Simulation summary

rhombohedral ZrSiC₂ in R3m by LDA -> unit cell volume (hexagonal axes) 154.5 Å³, number of formula units Z 3
rhombohedral NiRh₃Mg₄ in R-3m by PBEsol -> cell volume (hexagonal axes) 345.2 Å³, number of atoms in the cell 24, volume per atom 14.38 Å³